Computed values

Formula & Symmetry & System & Theory & Remark & Result \\
\hline
amorphous C65H35 at 1.858 g/cm³ & - & - & r²SCAN+rVV10 & a learned potential made the glass & Cahill-Pohl minimum thermal conductivity at room temperature 1.8 W/m-K; Cahill–Pohl κ_min(T → ∞) 2.9 W/m-K; v_L 9.32 km s⁻¹; transverse sound velocity v_t 5.19 km s⁻¹ \\
Pmc21 AlGaN2(100) [wurtzite (11-20)] covered by Pm-3m SrHg(110) & - & - & r²SCAN+rVV10 & this method failed a lab check: work of separation & ideal work of separation (W_sep) 1.33 J m⁻² \\
orthorhombic BaZrF6 & Cmme & - & DD-r²SCANH & - & theoretical energy gap 11.95 eV \\
monoclinic C5H2Br2S3 & P21/c & - & r²SCAN+rVV10 & - & DOS-weighted average of E − E_VBM over occupied Br 4p states -3.41 eV \\
tetragonal MgIn4 & P4/mmm & - & r2SCAN & - & G-modulus 8.7 GPa; elastic modulus (E) 24.4 GPa; Poisson ratio 0.41; mass per unit volume 6.50 g cm⁻³; hydrostatic bulk modulus 44.3 GPa; universal anisotropy index A^U 0.36 \\
monoclinic KSc2NbO6 & C2/m & fixed KY2NbO6 cell & r2SCAN & - & average nearest-neighbor distance ⟨d_NN⟩ 2.061 Å; average Sc-site bond length (first coordination sphere) 2.348 Å \\
monoclinic Sc6IrZn3 & P21/m & - & r2SCAN & - & density of states at the Fermi energy 0.60 per eV per atom \\
Ni(N2H4)3(NO3)2 & P-3c1 & - & r²SCAN+rVV10 & - & NN N–H separation 1.02 Å; NN O–N separation 1.25 Å; NN Ni–N separation 2.12 Å \\